First-principles data

When ordered YSc₀.₅In₁.₅Al₀.₅Ga₀.₅N₄ in Cm is calculated with PBE, the conventional cell volume is 399.8 Å³ and the number of atoms in the cell is 32.